{"formula": "tetragonal Ba2Ga7Ge", "sg": "P-4m2, No. 115", "xc": "r2SCAN", "distance to the convex hull [meV atom⁻¹]": 21, "atomisation energy per atom [eV/atom]": 3.27, "total DOS at the Fermi energy [per eV per atom]": 0.24, "unenhanced Sommerfeld coefficient γ [mJ/(mol K²)]": 5.7, "density [g/cm3]": 6.16}
{"formula": "cubic Ag4CaGa", "sg": "F-43m, No. 216", "xc": "r2SCAN", "distance to the convex hull [meV atom⁻¹]": 107, "atomisation energy per atom [eV/atom]": 2.86, "total DOS at the Fermi energy [per eV per atom]": 0.41, "unenhanced Sommerfeld coefficient γ [mJ/(mol K²)]": 5.76, "density [g/cm3]": 7.54}
{"formula": "orthorhombic Ga3GeNb12", "sg": "Pmmm, No. 47", "xc": "r2SCAN", "distance to the convex hull [meV atom⁻¹]": 50, "atomisation energy per atom [eV/atom]": 5.86, "total DOS at the Fermi energy [per eV per atom]": 1.57, "unenhanced Sommerfeld coefficient γ [mJ/(mol K²)]": 59.2, "density [g/cm3]": 8.45}
{"formula": "SrMn4Sb12", "sg": "Im-3", "xc": "r2SCAN", "distance to the convex hull [meV atom⁻¹]": 68, "atomisation energy per atom [eV/atom]": 2.86, "total DOS at the Fermi energy [per eV per atom]": 0.42, "unenhanced Sommerfeld coefficient γ [mJ/(mol K²)]": 16.8, "density [g/cm3]": 6.57, "formation energy with SOC [eV/atom]": -0.193}
{"formula": "monoclinic C6NbSc3Ta2", "sg": "C2/m, No. 12", "xc": "r2SCAN", "distance to the convex hull [meV atom⁻¹]": 1, "atomisation energy per atom [eV/atom]": 7.48, "total DOS at the Fermi energy [per eV per atom]": 0.13, "unenhanced Sommerfeld coefficient γ [mJ/(mol K²)]": 3.6, "density [g/cm3]": 7.81, "formation energy with SOC [eV/atom]": -0.800}
{"formula": "tetragonal Cu3Te4Zn", "sg": "I-42m, No. 121", "xc": "r²SCAN+rVV10, harmonic", "r2SCAN ratio of the top to the bottom of the first phonon gap (1 if gapless)": 1.18, "ZPVE (r²SCAN) [meV atom⁻¹]": 23.8, "S_vib(298 K, r2SCAN) [J/(mol K)]": 332.0}
{"formula": "rhombohedral F12ORb2Zr3", "sg": "R-3m, No. 166", "xc": "r2SCAN", "S_vib at 50 K [J/(mol K)]": 41, "S_vib at 100 K [J/(mol K)]": 128, "S_vib at 200 K [J/(mol K)]": 302, "S_vib at 298 K [J/(mol K)]": 443, "S_vib at 600 K [J/(mol K)]": 727, "S_vib at 1000 K [J/(mol K)]": 950}
{"formula": "monoclinic Cd2Ga3VZn", "sg": "C2/m, No. 12", "xc": "PBEsol+DMFT", "electronic specific-heat coefficient γ [mJ/(mol K²)]": 6.384}
{"formula": "Y2CoNiAl4", "sg": "Amm2", "xc": "r2SCAN", "distance to the convex hull [meV atom⁻¹]": 6, "atomisation energy per atom [eV/atom]": 4.59, "total DOS at the Fermi energy [per eV per atom]": 0.61, "unenhanced Sommerfeld coefficient γ [mJ/(mol K²)]": 11.44, "density [g/cm3]": 4.73}
{"formula": "orthorhombic Co2TiZn3", "sg": "Cmmm, No. 65", "case": "on the lattice of MnCo2Zn3", "xc": "PBEsol+DMFT", "electronic specific-heat coefficient γ [mJ/(mol K²)]": 19.266}
{"formula": "rhombohedral BLa2Pt6Sn", "sg": "R-3m, No. 166", "xc": "r2SCAN", "distance to the convex hull [meV atom⁻¹]": 61, "atomisation energy per atom [eV/atom]": 6.06, "total DOS at the Fermi energy [per eV per atom]": 0.48, "unenhanced Sommerfeld coefficient γ [mJ/(mol K²)]": 11.3, "density [g/cm3]": 13.49, "formation energy with SOC [eV/atom]": -0.877}
{"formula": "orthorhombic Ga2O4Sn", "sg": "Ama2, No. 40", "xc": "a learned potential, harmonic, on a structure that the potential relaxed and DFT didn't", "first phononic band gap edge ratio from a machine-learned interatomic potential (upper/lower, 1 when there is no gap)": 1.09, "zero-point vibrational energy (ZPVE) from a machine-learning interatomic potential [meV atom⁻¹]": 65.5, "MLIP vibrational entropy S_vib at 298 K [J/(mol K)]": 156.1}
{"formula": "orthorhombic AsCTa3", "sg": "Cmcm, No. 63", "xc": "r2SCAN", "distance to the convex hull [meV atom⁻¹]": 111, "atomisation energy per atom [eV/atom]": 7.43, "total DOS at the Fermi energy [per eV per atom]": 0.39, "unenhanced Sommerfeld coefficient γ [mJ/(mol K²)]": 4.55, "density [g/cm3]": 14.26, "formation energy with SOC [eV/atom]": -0.564}
{"formula": "monoclinic NbSe4Zr", "sg": "P2/m, No. 10", "case": "ultrathin sheet, 1 layer", "xc": "PBEsol+DMFT", "electronic specific-heat coefficient γ [mJ/(mol K²)]": 6.774}
{"formula": "rhombohedral Ag3S8Ti3", "sg": "R-3m, No. 166", "xc": "PBEsol+DMFT", "electronic specific-heat coefficient γ [mJ/(mol K²)]": 10.70}
{"formula": "tetragonal AuBi2Sn", "sg": "P4/nmm, No. 129", "xc": "r²SCAN+rVV10", "distance to the convex hull [meV atom⁻¹]": 104, "atomisation energy per atom [eV/atom]": 3.06, "total DOS at the Fermi energy [per eV per atom]": 0.45, "unenhanced Sommerfeld coefficient γ [mJ/(mol K²)]": 4.24, "density [g/cm3]": 10.67, "formation energy with SOC [eV/atom]": 0.037}